Within r2SCAN, K2NiF4-type CaNdAlO₄ in I4mm (remark: 4f levels left out) is found to have a theoretical bandgap energy of 3.6 eV.

Within r2SCAN, cubic sodium vanadium selenide Na₃VSe₄ in I-43m is found to have a mass density of 3.666 g/cm³, a mean NN distance of 2.557 Å, an a of 7.336 Å and an average distance from the Na site to its 4 nearest neighbors of 3.000 Å.

cubic strontium chromium niobium oxide Sr₂CrNbO₆ in Fm-3m was studied in r2SCAN, where its formation energy equals -3.1 eV per atom.

Within PBEsol, L10 NiCu in P4/mmm is found to have a min. optical phonon freq. at Γ (imag. as negative) of 201.5 cm⁻¹, a 300 K lattice-scattering resistivity in the basal plane of 3.882 μΩ-cm, a c-axis resistivity due to electron-phonon scattering at 300 K of 4.185 μΩ-cm, a λ of 0.122 and an electron mean free path at 300 K of 19.45 nm.

Within r2SCAN, monoclinic Ca₂P₂O₇ in C2/m is found to have a net spin moment of 0.0 μ_B/atom.

Within GW (G0W0@PBE), tetragonal AlBN₂ in P-4m2 is found to have a theoretical bandgap energy of 4.5 eV.

Within PBE, orthorhombic titanium oxide Ti₃O₂ in Cmmm is found to have a mass density of 5.01 g/cm³, a formation energy with respect to competing phases of 71 meV per atom, an energy of cohesion of 6.43 eV per atom and an electronic density of states at the Fermi level N(E_F) of 0.44 per eV per atom.

Within PET-MAD-S 1.6 (machine-learned potential), fluorite CdF₂ in Fm-3m is found to have a min. optical phonon freq. at Γ (imag. as negative) of 228.3 cm⁻¹.

cubic NiMo intermetallic in Pm-3m was studied in PBEsol (remark: without LO-TO splitting), where its highest-frequency Γ mode without LO–TO splitting equals 58 cm⁻¹.

Within PBE, rhombohedral Ge₃Si₃N₈ in R-3m is found to have a theoretical smallest valence-to-conduction band gap at the same k-point of 1.707 eV.

Within r2SCAN+rVV10, orthorhombic Ga₇Sb₅Se₂I₂ in Imm2 is found to have a conduction-band effective mass of 0.15 m_e.

Within r2SCAN+U, TiMoF6 in P21/c is found to have a mass density of 3.90 g/cm³ and a formation energy with respect to competing phases of 1 meV per atom.